{"formula": "GeSi2C2Sn", "sg": "P3m1", "xc": "GGA-PBEsol", "conventional cell volume [Å³]": 92.77, "number of atoms in the cell": 6}
{"formula": "TaGe2", "sg": "P6222", "xc": "HSE12s", "conventional cell volume (9 atoms) [Å³]": 143.2, "volume per atom [Å³]": 15.91}
{"formula": "YSc5N6", "sg": "P2/m", "xc": "PET-MAD-S 1.6 (machine-learned potential)", "conventional cell volume [Å³]": 142.0, "number of atoms in the cell": 12, "volume per atom [Å³]": 11.84}
{"formula": "NiPt(CN)6", "sg": "Fm-3m", "xc": "r²SCAN", "conventional cell volume [Å³]": 1126, "number of formula units Z": 4, "volume per atom [Å³]": 20.11}
{"formula": "Pt4Pd6LiAu", "sg": "I4/mmm", "xc": "HSE12s", "conventional cell volume (Z = 2) [Å³]": 358.5}
{"formula": "MnAu2", "sg": "I4/mmm", "xc": "DFT-LDA", "conventional cell volume (6 atoms) [Å³]": 92.96, "volume per atom [Å³]": 15.49}
{"formula": "MgHg7S4Se4", "sg": "P3m1", "xc": "N12", "conventional cell volume (16 atoms) [Å³]": 434.4, "volume per atom [Å³]": 27.15}
{"formula": "LaAlF6", "sg": "Fm-3m", "xc": "r²SCAN", "conventional cell volume (Z = 4) [Å³]": 567.7}
{"formula": "SrGeN2", "sg": "P21/c", "xc": "r²SCAN", "conventional cell volume [Å³]": 243.2, "number of atoms in the cell": 16, "volume per atom [Å³]": 15.20}
{"formula": "Sr6SiN2S", "sg": "P4/mmm", "xc": "GGA-PBEsol", "conventional cell volume (Z = 1) [Å³]": 257.3}
{"formula": "Sn2O3", "sg": "R3m", "xc": "HSE", "conventional cell volume (hexagonal axes) [Å³]": 207.6, "number of formula units Z": 3}
{"formula": "Ag2Cd2I5Cl", "sg": "Cm", "xc": "r²SCAN", "conventional cell volume [Å³]": 717.7, "number of formula units Z": 2}